{"compound": "MgTaVO₆", "space_group": "P4₂nm", "method": "r2SCAN", "highest frozen-ion linear electro-optic coefficient [pm/V]": 1.37}